Computed values

[HSE06] orthorhombic AtI in #36: calculated minimum direct energy gap = 1.25 eV
[HSE06] orthorhombic Ag3TeF7 in #36: calculated minimum direct energy gap = 3.99 eV, calculated E_g (with SOC) = 3.82 eV, calculated lowest direct energy gap with spin–orbit effects = 3.86 eV